{"compound": "La2Pt3AuSb4", "space_group": "P-4m2", "method": "DFT-r2SCAN", "DOS(EF) [per eV per atom]": 0.28}
{"compound": "Ge1 Se1 Te1", "space_group": "No. 25", "method": "r²SCAN+rVV10", "DOS(EF) [per eV per atom]": 0.28}